DFT-r2SCAN gives a (100)-oriented surface of hafnium niobium oxide Hf3NbO in Pm-3m, cubic (outermost layer HfNb, subsurface Hf2O and, on the other side, outermost layer Hf2O, subsurface HfNb) a mean surface energy γ of 1.87 J m⁻² and a mean surface stress (fxx + fyy)/2 (tension positive) of 3.1 N/m.
DFT-HSE06 predicts that the yttrium zirconium scandium phosphide Y2ZrScP2 in Immm, orthorhombic (+1.6% biaxial strain in the (001) plane, other dimensions held) (remark: without LO-TO splitting) has a highest-frequency Γ mode without LO–TO splitting of 265 1/cm.
DFT-r2SCAN gives double perovskite Ca2MgTeO6 an electron Fröhlich coupling constant of 2.34, an Eb (electron polaron) of 164 meV, a polaron effective mass m*p (electron) of 0.93 m_e and an average LO phonon energy of 68 meV.
DFT-r2SCAN gives the gold zinc antimonide AuZnSb2 in Cm, monoclinic a free-carrier plasma frequency of 5.31 eV, a root-mean-square Fermi velocity of 8.35 ×10⁵ m/s, a product of electrical resistivity ρ and carrier mean free path λ of 16.2 ×10⁻¹⁶ Ω m², a smallest intraband plasma frequency of 3.77 eV, a max. plasma freq. of 6.72 eV and a ρλ along the most favorable axis of 10.8 ×10⁻¹⁶ Ω m².
r2SCAN with HSE06 band edges gives the point defect Ni_Zn in ZrCuSiAs-type LaZnAsO an unpaired-spin count for q = 0 of 2, an unpaired-spin count for q = -1 of 1 and an unpaired-spin count for q = -2 of 0.00.
DFT-r2SCAN gives FeN4 in P-1 (-1% biaxial strain in the (001) plane) a maximum first-shell N–neighbour separation r_max of 1.484 Å and an εzz (z normal to the (001) plane) of 0.533 %.
r2SCAN with HSE06 band edges predicts that the point defect C_N in Ba5Si2N6 in P212121, orthorhombic (site 4a at 0.06 0.82 0.39) has an unpaired-spin count for q = +3 of 0.00, an unpaired-spin count for q = +2 of 1, an unpaired-spin count for q = +1 of 0.00, an unpaired-spin count for q = 0 of 1 and an unpaired-spin count for q = -1 of 0.00.
DFT-HSE06 gives the calcium gallium germanide Ca3Ga2Ge3 in Cmcm, orthorhombic a computed Eg of 0.00 eV.
DFT-r2SCAN gives Zr2Zn3In3 intermetallic in Pmmm, orthorhombic a single-crystal elastic constant C44 of 66.1 GPa, a single-crystal elastic constant C55 of 65.5 GPa and a single-crystal elastic constant C66 of 69.0 GPa.
DFT-r2SCAN predicts that TiCoIr2 intermetallic in P4/mmm, tetragonal has a formation energy from the elements of -0.60 eV/atom.
TM predicts that the potassium platinum oxide K2PtO2 in Cmc21, orthorhombic (remark: doubtful) has an electron band mass of 1.63 m_e.
r2SCAN+rVV10 gives NiAuBi3 intermetallic in P21/m, monoclinic an occupation n_3d per Ni atom of 8.9, a nickel 3d band centre (filled states only, Fermi level at zero) of -2.02 eV, an occupation n_5d per Au atom of 9.7, a gold 5d band centre (filled states only, Fermi level at zero) of -4.70 eV, an occupation n_6s per Bi atom of 1.9 and a bismuth 6s band centre (filled states only, Fermi level at zero) of -11.03 eV.
DFT-r2SCAN predicts that Ba2HoOsO6 in Fm-3m has a mean atomic volume of 14.6 Å3/atom.
DFT-r2SCAN predicts that TaNbVW in Pmmm has a mean atomic volume of 16.6 Å3/atom.
DFT-r2SCAN gives a-Zr63N37 (remark: a learned potential made the glass; some cells are partly ordered) a dens. of 6.50 g/cc.
DFT-r2SCAN predicts that AlN (0001) contacted by ScPd2Ga has an interface energy of 1.55 J m⁻².